DFT results

Calculations on K2BiAlTe4 [I-42m] with r2SCAN+rVV10 yield a field gradient Vzz (Te) of -30.7 ×10²¹ V/m² and a field gradient's asymmetry (Te) of 0.53.

With r2SCAN meta-GGA, we obtain for CrNbN [P4/nmm] a field gradient Vzz (Cr) of -1.67 ×10²¹ V/m², a field gradient's asymmetry (Cr) of 0.00, a quadrupole coupling size (Cr) of 6.06 MHz, a highest NQR line (Cr) of 3.03 MHz, a field gradient Vzz (Nb) of 5.61 ×10²¹ V/m² and a field gradient's asymmetry (Nb) of 0.00.

Calculations on Sr2NpMoO6 [P21/c] with r2SCAN+U yield a field gradient Vzz (Sr) of -4.82 ×10²¹ V/m², a field gradient's asymmetry (Sr) of 0.28, a quadrupole coupling size (Sr) of 35.5 MHz, a highest NQR line (Sr) of 5.88 MHz, a field gradient Vzz (Mo) of -0.51 ×10²¹ V/m² and a field gradient's asymmetry (Mo) of 0.83.

Calculations on SrAgIn11 [C2/m] with r2SCAN meta-GGA yield a field gradient Vzz (Sr) of 3.43 ×10²¹ V/m², a field gradient's asymmetry (Sr) of 0.18, a quadrupole coupling size (Sr) of 25.3 MHz, a highest NQR line (Sr) of 4.21 MHz, a field gradient Vzz (Ag) of 1.76 ×10²¹ V/m² and a field gradient's asymmetry (Ag) of 0.08.

With r2SCAN meta-GGA, we obtain for Sr2LaZn6 [P6/mmm] a field gradient Vzz (Sr) of -1.44 ×10²¹ V/m², a field gradient's asymmetry (Sr) of 0.00, a quadrupole coupling size (Sr) of 10.6 MHz, a highest NQR line (Sr) of 1.77 MHz, a field gradient Vzz (La) of -9.28 ×10²¹ V/m² and a field gradient's asymmetry (La) of 0.00.

Calculations on BaSrCe2O6 [P21/m] with r2SCAN meta-GGA yield a field gradient Vzz (Ba) of -6.50 ×10²¹ V/m², a field gradient's asymmetry (Ba) of 0.15, a quadrupole coupling size (Ba) of 37.1 MHz, a highest NQR line (Ba) of 18.6 MHz, a field gradient Vzz (Sr) of -6.82 ×10²¹ V/m² and a field gradient's asymmetry (Sr) of 0.01.

With r2SCAN meta-GGA, we obtain for AgIn [Pmmn] a field gradient Vzz (Ag) of -1.59 ×10²¹ V/m², a field gradient's asymmetry (Ag) of 0.65, a field gradient Vzz (In) of -7.63 ×10²¹ V/m², a field gradient's asymmetry (In) of 0.40, a quadrupole coupling size (In) of 143 MHz and a highest NQR line (In) of 23.4 MHz.

Calculations on CaAg2Sb2 [Cmcm] with r2SCAN meta-GGA yield a field gradient Vzz (Ca) of 0.30 ×10²¹ V/m², a field gradient's asymmetry (Ca) of 0.86, a quadrupole coupling size (Ca) of 0.292 MHz and a highest NQR line (Ca) of 0.058 MHz.

With r2SCAN meta-GGA, we obtain for Li2CaHgCl6 [R3] a field gradient Vzz (Ca) of 0.69 ×10²¹ V/m², a field gradient's asymmetry (Ca) of 0.00, a quadrupole coupling size (Ca) of 0.682 MHz and a highest NQR line (Ca) of 0.146 MHz.

With r2SCAN meta-GGA, we obtain for Ti2V4Al3 [C2/m] a field gradient Vzz (Ti) of -2.95 ×10²¹ V/m², a field gradient's asymmetry (Ti) of 0.13, a quadrupole coupling size (Ti) of 17.6 MHz and a highest NQR line (Ti) of 3.77 MHz.

Calculations on BaSrCa2Rh [P4/mmm] with r2SCAN meta-GGA yield a field gradient Vzz (Rh) of 1.74 ×10²¹ V/m² and a field gradient's asymmetry (Rh) of 0.00.

With r2SCAN meta-GGA, we obtain for CaAu2ZnGa [I-4m2] a field gradient Vzz (Ca) of 2.43 ×10²¹ V/m², a field gradient's asymmetry (Ca) of 0.00, a quadrupole coupling size (Ca) of 2.39 MHz, a highest NQR line (Ca) of 0.513 MHz, a field gradient Vzz (Zn) of -0.71 ×10²¹ V/m² and a field gradient's asymmetry (Zn) of 0.00.

Calculations on Rb2NaInAs2 [Ibam] with r2SCAN+rVV10 yield a field gradient Vzz (Rb) of -2.42 ×10²¹ V/m², a field gradient's asymmetry (Rb) of 0.08, a quadrupole coupling size (Rb) of 7.81 MHz, a highest NQR line (Rb) of 3.91 MHz, a field gradient Vzz (Na) of 0.85 ×10²¹ V/m² and a field gradient's asymmetry (Na) of 0.13.

Calculations on Ti2TaAl [Cmcm] with r2SCAN meta-GGA yield a field gradient Vzz (Ti) of 3.10 ×10²¹ V/m², a field gradient's asymmetry (Ti) of 0.27, a quadrupole coupling size (Ti) of 18.5 MHz, a highest NQR line (Ti) of 3.94 MHz, a field gradient Vzz (Ta) of 4.81 ×10²¹ V/m² and a field gradient's asymmetry (Ta) of 0.97.

With r2SCAN meta-GGA, we obtain for Y2Cu6Zn [P-3m1] a field gradient Vzz (Zn) of 0.52 ×10²¹ V/m², a field gradient's asymmetry (Zn) of 0.00, a quadrupole coupling size (Zn) of 1.52 MHz and a highest NQR line (Zn) of 0.456 MHz.

With r2SCAN meta-GGA, we obtain for Y6AgGa5 [Cmmm] a field gradient Vzz (Ag) of 0.67 ×10²¹ V/m² and a field gradient's asymmetry (Ag) of 0.18.